Task: estimate the PBEsol result for CdPbTe2 (space group R-3m, no. 166).
Answer: lowest optical phonon at the zone centre (negative if imaginary) 56.32 cm⁻¹, mean linear thermal expansion coefficient at 300 K 19.77 10⁻⁶/K, mean Grüneisen parameter at 300 K 2.194, heat capacity at constant pressure at 300 K 102.44 J/(mol K) and entropy at 298.15 K 210.48 J/(mol K)

Q: What does r2SCAN give for TiMoS3 (space group P2_1/m, no. 11)?
A: The energy above hull is 30 meV/atom, the cohesive energy is 5.07 eV/atom, the states at Fermi level is 0.35 per eV per atom, the unenhanced Sommerfeld coefficient is 4.20 mJ/(mol K²) and the density is 4.70 g/cm³.